crystal; space group; system; method; result
Sr3In4Ge4; Immm; -; r²SCAN; "In 5s orbital occupancy per atom 1.3; occupied In 5s band centre relative to EF -5.28 eV; In 5p orbital occupancy per atom 2.0; occupied In 5p band centre relative to EF -3.71 eV; Ge 4s orbital occupancy per atom 1.6; occupied Ge 4s band centre relative to EF -8.14 eV"
GaMn₄V₃; No. 229; double counting: fixed, bands: pbesol, kelvin: 600; PBEsol+DMFT at 600 K with a fixed double counting; proportion of states on the magnetic ions at the poorer edge of the DMFT band gap, defined as 0 if the gap is absent or set by a broad band 0.00 %